Simulation summary

Fe3CoPdNi in #99 by SevenNet-0 (machine-learned potential) => enthalpy of formation -0.03 eV/atom
HfSSe, sheet by LDA => enthalpy of formation -1.47 eV/atom
RbCaAs in P4/nmm by rev-vdW-DF2 => enthalpy of formation -0.87 eV/atom
Li3Mn(CN2)N in P4/nmm by r2SCAN+rVV10 => enthalpy of formation -0.69 eV/atom